[r2SCAN meta-GGA] MnGaGe (P4/nmm): cell volume per atom = 15.8 A^3/atom
[r²SCAN+D3(BJ)] CsRb2MgBr5 (Immm), -1.5% biaxial strain in the (100) plane (remark: without LO-TO splitting): ω_max(Γ) = 229 1/cm
[r2SCAN meta-GGA] ZnBe2Se3 (Cc): computed electronic band gap = 3.12 eV
[r2SCAN meta-GGA] Sc2NH2 (P-3m1): ΔEf = -1.32 eV/atom
[r2SCAN meta-GGA] Ta5GaB2 (I4/mcm, tetragonal), (001)-oriented surface: E_surf = 2.67 J/m²
[r2SCAN meta-GGA] Y2AuS (Cmcm, orthorhombic): interband contribution to ε2 at 3 eV = 3.5, interband contribution to ε2 at 5 eV = 6.0
[r²SCAN+SOC] BaSr5Te6 (C2/m, monoclinic), p-type conduction: S (900 K, doping 1e+18 cm⁻³) = 620 μV/K, S (900 K, doping 1e+19 cm⁻³) = 423 μV/K, S (900 K, doping 1e+20 cm⁻³) = 232 μV/K, S (900 K, doping 1e+21 cm⁻³) = 83 μV/K
[r²SCAN+rVV10] Ag5Ge2Te7 (C2, monoclinic): resistivity × MFP, worst axis = 79.8 ×10⁻¹⁶ Ω m²
[r2SCAN meta-GGA] LaMn4S8 (R-3m): electric field gradient (EFG) Vzz at lanthanum nuclei = -17.4 ×10²¹ V/m², electric field gradient asymmetry η at the lanthanum nucleus = 0.00, abs(CQ) for La = 86.5 MHz, highest NQR transition frequency for La = 18.5 MHz
[HSE06 hybrid DFT] PdCl5 (P-1): highest Pd on-site moment magnitude within atom-centered spheres = 0.54 μB, highest Cl on-site moment magnitude within atom-centered spheres = 0.14 μB
[r2SCAN meta-GGA] ordered Cd0.75Hg0.25Te (Pm-3m, cubic): cell volume per atom = 28.2 A^3/atom
[PBE0] Hg4ZnSSe4 (R3m): computed electronic band gap = 0.71 eV
[r2SCAN meta-GGA] ordered Sc1.5Al0.5N (P6_3/mmc, hexagonal): unscreened plasma energy of the conduction electrons = 3.95 eV, lowest of the three principal unscreened plasma energies = 1.36 eV, lowest-energy plasmon = 13.42 eV, plasmonic quality factor −ε1/ε2 at 633 nm = 0.04, solar absorptance at zero transmittance = 50 %, fraction of daylight transmitted by a 10-nm-thick film = 42 %
[r2SCAN meta-GGA] SrCoN3 (C2/m, monoclinic): 3d orbital population per Co atom (occupied states) = 7.3, VBM-referenced center of mass of the occupied Co 3d partial DOS = -2.84 eV, 2p orbital population per N atom (occupied states) = 3.6, VBM-referenced center of mass of the occupied N 2p partial DOS = -5.46 eV
[r2SCAN meta-GGA] TiIrAl (P-62m): DOS at the Fermi level (SOC included) = 0.18 per eV per atom, cohesive energy including spin-orbit coupling = 5.82 eV/atom
[r2SCAN meta-GGA] In3P2As (P6_3mc, hexagonal), P_As^{0} defect, supercell of 36 atoms: average outward displacement of the defect's nearest neighbors = -0.061 Å, maximum change in position of a host atom = 0.066 Å
[r²SCAN+rVV10 with HSE06 band edges] In2Se3 (Imm2), O on Se's site, site 4d at 0 0.35 0.21: ZPL energy for electron capture by the +1 charge state = 0.95 eV, Franck–Condon relaxation energy on electron trapping by the +1 charge state = 0.55 eV, mean phonon energy Eph for capture of an electron by the +1 charge state = 18 meV, HR factor S, lower limit (e⁻ capture, charge state +1) = 30.0, classical electron capture barrier ΔEb (initial charge +1) = 0.07 eV
[r2SCAN meta-GGA] Zr2N2Se (P-3m1, trigonal): shear modulus of elasticity = 83.6 GPa, Young's modulus E = 213 GPa, Poisson's ratio = 0.28, crystallographic density Dx = 6.26 g/cm³, inverse volume compressibility = 158 GPa, A^U = 0.23
[HSE06 hybrid DFT] ZB InP, Zn_In–N_P pair (remark: at or just beyond a band edge in HSE06): (−/0) charge transition level above the VBM = -0.08 eV, (−/0) charge transition level below the CBM = 1.43 eV
[r²SCAN+rVV10 with HSE06 band edges] Ag2GeTeS2 (Imm2, orthorhombic), S_Te defect, under the most favorable growth conditions for the defect: E_f(q = 0, EF = E_VBM) = 0.20 eV, E_f(q = -1, EF = E_VBM) = 1.62 eV
[r2SCAN meta-GGA] BaPtZn2 (Cmcm, orthorhombic): unscreened plasma energy of the conduction electrons = 4.20 eV, lowest of the three principal unscreened plasma energies = 2.89 eV, lowest-energy plasmon = 6.42 eV, plasmonic quality factor −ε1/ε2 at 633 nm = 0.55, solar absorptance at zero transmittance = 40 %, fraction of daylight transmitted by a 10-nm-thick film = 37 %
[HSE06 hybrid DFT] FeCo10Ni (Pmm2, orthorhombic), P = 15 GPa: cell volume per atom = 10.6 A^3/atom
[r2SCAN meta-GGA] Mg2Ag2In (C2/c, monoclinic): spectral width of the hyperbolic regime = 0.00 eV, ⟨ε2^inter⟩ (800–2500 nm) = 32
[r2SCAN meta-GGA] LaPdAuSn2 (P2_1/m, monoclinic): L* = 79, colour parameter a* = -2, b* (CIELAB color) = 8, C* value in CIELAB color space = 8
[r2SCAN meta-GGA] Ag2ZnGeTe4 (I-4), +3.6% shear strain between [100] and [001]: minimum optical phonon frequency ω_min at the Γ point (imaginary modes negative) = 27.42 1/cm
[DFT (PBEsol)] TiRh4 (I4/m): density of states N(E) averaged over approximately EF ± 0.2 eV = 0.748 states/eV per atom, arithmetic mean of the Voigt and Reuss shear moduli = 131.0 GPa, Young's modulus (Voigt–Reuss–Hill average) = 336.9 GPa, elastic stiffness constant C11 = 410.6 GPa, elastic stiffness constant C12 = 171.6 GPa, elastic stiffness constant C13 = 206.2 GPa
[r2SCAN meta-GGA] ZrIrCu2 (I4/mmm, tetragonal): resistivity × MFP, worst axis = 23.2 ×10⁻¹⁶ Ω m²
[r2SCAN meta-GGA] ordered Mg0.25Cd0.5Hg0.25S (I-42m, tetragonal), +1% biaxial strain in (001), no Poisson relaxation: energy relative to the unstrained structure = 1.916 meV atom⁻¹, mean in-plane stress σ∥ (positive = tensile) = 1.205 GPa
[r2SCAN meta-GGA] monoclinic SiP2O7, for T = 600 K: 50% thermal conductivity accumulation frequency at 100 nm grain size = 140 1/cm, 90% thermal conductivity accumulation frequency at 100 nm grain size = 520 1/cm
[HSE06 hybrid DFT] Bi5Al3Cl12 (R-3c, rhombohedral): computed lowest direct bandgap = 2.47 eV, computed band gap including spin-orbit coupling = 1.98 eV, computed SOC-corrected minimum direct gap = 1.98 eV
[r2SCAN meta-GGA] V6W5Ge (Immm, orthorhombic): plasma frequency ωp = 3.82 eV, √⟨v_F²⟩ = 3.54 ×10⁵ m/s, ρ0 × λ = 13.1 ×10⁻¹⁶ Ω m², min. plasma freq. = 3.49 eV, Drude plasma energy (maximum over directions) = 4.14 eV, ρ0λ along the best axis = 10.8 ×10⁻¹⁶ Ω m²
[PBEsol+SOC] Sc2AsTe (R-3m, rhombohedral): Tc using a Morel–Anderson pseudopotential μ* of 0.10 = 0.00 K, Tc using a Morel–Anderson pseudopotential μ* of 0.16 = 0.00 K